Simulation summary

## Ti₂MoAl in Fm3̄m, #225
PET-OMAD-S (machine-learned potential) results
unit cell volume: 246.5 Å³
number of atoms in the cell: 16

## C₂H₅ClN₄ in P2₁/c, #14
r2SCAN+rVV10 results
cell volume V: 523.7 Å³
number of atoms in the cell: 48

## Ag2LiSbTe4 in I-42m
HSE06 results
unit-cell volume: 535.7 Å³
number of atoms in the cell: 16
volume per atom: 33.48 Å³

## NiIn2 in I4/mcm
PBE results
unit cell volume: 229.7 Å³
number of atoms in the cell: 12
volume per atom: 19.14 Å³

## NbRh3Cd2 in P4/mmm
MS-PBEl results
unit cell volume (6 atoms): 97.66 Å³
volume per atom: 16.28 Å³

## Mg₂SnGeO₆ in R3, #146
SevenNet-0 (machine-learned potential) results
unit-cell volume (hexagonal axes): 327.0 Å³
number of atoms in the cell: 30

## Ge₂BiSe₃ in C2/m, #12
rev-vdW-DF2 results
cell volume V (Z = 4): 682.1 Å³
volume per atom: 28.42 Å³

## Hf₃C₂ in P3̄m1, #164
OFR2 results
conventional cell volume: 73.18 Å³
number of formula units Z: 1